DFT results

monoclinic U2V2C3 (C2/m)
functional: r2SCAN, from the optical spectrum
intraband plasma frequency: 2.06 eV

tetragonal PrNdTe2 (P4/mmm)
functional: r2SCAN+rVV10, from the optical spectrum
intraband plasma frequency: 5.79 eV

monoclinic Ca5Au4 (P21/c)
functional: r2SCAN+rVV10, from the optical spectrum
intraband plasma frequency: 2.89 eV

rhombohedral Ba4PbBi3O12 (R-3)
functional: r2SCAN+rVV10, from the optical spectrum
intraband plasma frequency: 2.40 eV